Simulation summary

[r²SCAN+rVV10] Cl2Lu2Si (R-3m): formation energy = -1.75 eV per atom
[PET-OMAD-S (machine-learned potential)] TaMo (P4/nmm): formation energy = -0.12 eV per atom
[r²SCAN+rVV10] Cu2LiSn (P6_3/mmc): formation energy = -0.19 eV per atom
[DFT-PBEsol] AlPt4Si (P4/mmm): formation energy = -0.79 eV per atom
[DFT (r2SCAN)] TaWMoP3 (P3m1): formation energy = -0.70 eV per atom
[r²SCAN+U] Ca4CoO5 (R-3m): formation energy = -2.85 eV per atom
[DFT (r2SCAN)] B3CoHf3 (Cmcm): formation energy = -0.66 eV per atom
[r²SCAN+rVV10] ClNU (R-3m): formation energy = -2.03 eV per atom